Calculated properties

YScPt2 in P4/mmm was studied in r²SCAN, where its ρλ figure of merit along the worst transport axis equals 9.10 ×10⁻¹⁶ Ω m².
Within HSE06 + SOC, conduction-band electrons in Ba₂SrTeO₆ in #148 is found to have a largest ratio of power factor to scattering time at 300 K of 2.7 ×10¹⁰ W/(m K² s), a largest ratio of power factor to scattering time at 600 K of 9.0 ×10¹⁰ W/(m K² s) and a largest ratio of power factor to scattering time at 900 K of 20 ×10¹⁰ W/(m K² s).
Ta₂Ti₂GeSi in #99 was studied in r²SCAN, where its lowest ω_opt(Γ) (< 0 if imaginary) equals 76.96 cm^-1.
Within r²SCAN, CaB₂S₄ in #66 is found to have an electron effective mass along [001] of 0.53 m_0, an effective electron mass in the b direction of 0.60 m_0 and an effective mass of electrons along the crystallographic a axis of 0.69 m_0.